MgTi3N4 (space group Cmmm, No. 65) by fully quasi-harmonic phonons in HSE06 (with r²SCAN's k-mesh correction) -> directionally averaged coefficient of linear thermal expansion at 300 K from HSE06 within the full quasiharmonic approximation 8.0 10⁻⁶/K